{"compound": "BaMg(CO3)2", "space_group": "R-3c", "system": "Cl on O's site, in the growth that favours it most", "method": "r2SCAN with HSE06 band edges", "remark": "further charges may be stable", "formation energy with Fermi level at valence band top (charge +1) [eV]": 0.07, "formation energy with Fermi level at valence band top (charge 0) [eV]": 3.56, "formation energy with Fermi level at valence band top (charge -1) [eV]": 7.06}
{"compound": "GaNO2Zn2", "space_group": "Cmc21", "system": "F_O center, in equilibrium with the phases into which the crystal would decompose", "method": "r2SCAN with HSE06 band edges", "formation energy with Fermi level at valence band top (charge +1) [eV]": -1.66, "formation energy with Fermi level at valence band top (charge 0) [eV]": 0.95}